Computed values

## Y2CoRh2Ge [C2/m]
DFT-PBEsol results
unit cell volume (Z = 2): 198.8 Å³

## Hf6GeSi [Pm-3]
DFT-HSE06 results
unit cell volume: 159.3 Å³
number of formula units Z: 1
volume per atom: 19.91 Å³

## Y2AsPO8 [I-42d]
DFT-PBEsol results
unit cell volume: 1257 Å³
number of atoms in the cell: 48
volume per atom: 26.19 Å³

## YTlSe2 [P63/mmc]
PET-OMAD-S (machine-learned potential) results
unit cell volume: 222.1 Å³
number of atoms in the cell: 8
volume per atom: 27.76 Å³

## RbV3Ge2O9 [P63/mmc]
PBE+U results
unit cell volume: 435.3 Å³
number of formula units Z: 2

## RbHf3N4 [P-6m2]
DFT-r2SCAN results
unit cell volume (8 atoms): 109.4 Å³

## Bi2Ge3O9 [P6_3/m]
vdW-DF3-opt2 results
unit cell volume (Z = 2): 420.6 Å³

## tin dioxide (SnO2) [Fd-3m]
DFT-PBEsol results
unit cell volume: 690.8 Å³
number of atoms in the cell: 24
volume per atom: 28.78 Å³

## Ta3WC4 [Pm-3m]
DFT-r2SCAN results
unit cell volume: 87.28 Å³
number of formula units Z: 1

## BaPtOsO6 [P312]
DFT-r2SCAN results
unit cell volume (Z = 1): 137.4 Å³
volume per atom: 15.27 Å³

## nickel diselenide (NiSe2) [P-3m1]
rVV10 results
unit cell volume: 57.06 Å³
number of formula units Z: 1

## TaRhGe [Pnma]
DFT-r2SCAN results
unit cell volume (12 atoms): 182.8 Å³
volume per atom: 15.23 Å³

## Ti3NiB2 [Pmmm]
DFT-PBE results
unit cell volume (12 atoms): 139.9 Å³

## strontium hydride chloride (SrHCl) [P6_3/mmc]
PET-OMAD-S (machine-learned potential) results
unit cell volume: 115.1 Å³
number of formula units Z: 2

## barium selenate (BaSeO4) [Pnma]
HSE06+D3 results
unit cell volume: 370.3 Å³
number of formula units Z: 4

## CaNi12B6 [R-3m]
DFT-PBE results
unit cell volume (hexagonal axes, Z = 3): 577.4 Å³

## NaMoN2 [P6_3/mmc]
DFT-r2SCAN results
unit cell volume (8 atoms): 87.44 Å³
volume per atom: 10.93 Å³

## Ca2MnGe2 [Cmcm]
DFT-PBE results
unit cell volume (Z = 4): 451.6 Å³

## cubic lead titanate [Pm-3m]
PET-OMat-S (machine-learned potential) results
unit cell volume (5 atoms): 62.61 Å³
volume per atom: 12.52 Å³

## W3Ru3Cd [Cm]
DFT-r2SCAN results
unit cell volume (Z = 22): 2415 Å³

## KAu2SbSe4 [I-42m]
DFT-PBEsol results
unit cell volume (16 atoms): 423.5 Å³

## BiW3O9 [Cmcm]
DFT-r2SCAN results
unit cell volume (52 atoms): 727.0 Å³

## Y6InAl2 [Immm]
DFT-r2SCAN results
unit cell volume: 1027 Å³
number of atoms in the cell: 36

## AuBiO2 [P2_1/m]
OFR2 results
unit cell volume (Z = 2): 137.4 Å³